When scandium hafnium silicide (ScHfSi2) in No. 38 is calculated with r2SCAN meta-GGA, the ħω_p (intraband, unscreened) is 3.58 eV, the minimum unscreened plasma energy over polarizations is 2.78 eV, the lowest volume plasmon energy Ep is 17.67 eV, the solar energy absorption of an opaque layer is 49 %, the fraction of daylight transmitted by a 10-nm-thick film is 28 % and the spectral width of the hyperbolic regime is 0.00 eV. We ran DFT (PBEsol) on scandium hafnium boride (ScHfB4) in No. 71 and found that its G is 236 GPa and its Young's modulus E is 528 GPa. When the (100) facet of intermetallic Sc2Cu2In in No. 127 (14.3 Å film) is calculated with r2SCAN+SOC, the E_vac − EF is 3.42 eV. When a neutral vacancy on the Ga sublattice (site 5 of 5) in indium gallium antimonide (InGa5Sb6) in No. 156 (36-atom cell) is calculated with r2SCAN meta-GGA (remark: doubtful: the moment doesn't fit the electron count, so bands are partly filled on this k-mesh), the total spin magnetic moment of the cell is 0.586 Bohr magnetons and the largest atomic spin magnetic moment is 0.074 Bohr magnetons.